DFT (r2SCAN) run on double perovskite La2ZnIrO6 finished: 1/α at 30.4 nm (TDDFT) = 14.8 nm, 1/α at 58.4 nm (TDDFT) = 7.3 nm, TD-DFT reflectivity R at λ = 30.4 nm = 2.22 %, TD-DFT reflectivity R at λ = 58.4 nm = 8.5 %